Al2Ba3As4 [Pnma]; HSEsol; static εr 17.8
Zn2Ca2Sb2O [P63/mmc]; DFT (PBEsol) (remark: doubtful); static εr 23.8
FeMgP2O7 [P-1]; r2SCAN+U and HSE06; static εr 7.1
CsAgPtF6 [P312]; DFT (PBEsol); static εr 5.6
Bi2Sr2O5 [P21/m]; r2SCAN meta-GGA; static εr 9.4
norrishite (Mn2LiKSi4O12); r2SCAN+U and HSE06; static εr 7.4
Bi2GeSe4 [R3m]; r2SCAN and r2SCAN+rVV10; static εr 51.0
Ge2SeS [Pmc21]; r2SCAN and r2SCAN+rVV10; static εr 19.4
Fe5CuO8 [F-43m]; PBEsol+U; static εr 18.7
CaZn3O4 [Cm]; r2SCAN meta-GGA; static εr 9.1
ZnHg2MgCd2S6 [Cm]; DFT (PBEsol) (remark: doubtful); static εr 11.5
YSi2TaSe8 [I-4m2]; r2SCAN meta-GGA (remark: doubtful); static εr 26.6